Computed values

Na2AuBi (space group P6_3/mmc) was studied in HSE06, where its calculated band gap E_g equals 0.00 eV.

Within PBEsol, Li3PS4(100) (space group I-42m) (11.1 Å film) is found to have a surface ionization potential (IP) of 5.72 eV.

Within PBE+D3(BJ), an atomically thin sheet of HfTe2 (space group P-3m1) (1 layer) is found to have a cleavage energy E_cl of 0.52 J/m².

Within anisotropic Eliashberg theory in PBEsol, Li4CuBeGe2 (space group P-6m2) is found to have a T_c obtained by solving the anisotropic Eliashberg equations of 1.1 K.

URh2Si2 (space group P4/nmm) was studied in r2SCAN, where its ΔH_f equals -0.92 eV atom⁻¹.

NaAuTe (space group Cmme) was studied in r2SCAN+rVV10 (remark: without LO-TO splitting), where its highest optical phonon frequency at Γ equals 198 cm⁻¹.

Cs2Sn4Se9 (space group C2) was studied in r2SCAN+rVV10, where its volume equals 32.8 A^3/atom.

Within r2SCAN+D3(BJ), an atomically thin sheet of ZnSn3O4 (space group I4mm) (3 layers) is found to have a cleavage energy E_cl of 0.49 J/m².

shandite Co3InSnS2 was studied in r2SCAN+rVV10 (remark: without LO-TO splitting), where its highest optical phonon frequency at Γ equals 430 cm⁻¹.

Within WC, CdHgTe2 (space group P-4m2) (remark: doubtful: it includes the strain energy of another functional's geometry) is found to have an energy relative to the composition-weighted average of CdTe and HgTe in their F-43m forms of 4.525 meV atom⁻¹.

La5Sb3 (space group P6_3/mcm) was studied in r2SCAN+rVV10, where its volume equals 32.7 A^3/atom.

GeTiO3 (space group R-3) (-3% biaxial strain in the (0001) plane, other dimensions held) was studied in HSEsol, where its calculated lowest direct bandgap equals 2.396 eV.

Ba4HfTi3O12 (space group R3m) was studied in r2SCANh, where its calculated E_g^SOC equals 3.47 eV, its density ρ equals 6.71 g/cm^3 and its energy above the lowest-energy combination of other phases equals 8 meV atom⁻¹.

rosiaite-type CaSb2O6 (temperature: 300, carriers: electrons, doping: 19) was studied in AMSET in r2SCAN with spin-orbit coupling, where its AMSET-calculated electron mobility μ_e at 300 K equals 69 cm2/V·s, its S (AMSET, n_e = 10¹⁹ cm⁻³, T = 300 K) equals -164 μV/K and its (S²σ)_max (n-type, T = 300 K, AMSET) equals 3.3 μW/(cm K²).

Ca2Pt2Zn (space group Immm) was studied in r2SCAN, where its calculated band gap E_g equals 0.00 eV.

CdFeF6 (space group C2) (transition: Curie) was studied in r2SCAN+U fit to orders, Monte Carlo, where its Curie temperature from energy mapping equals 30 K.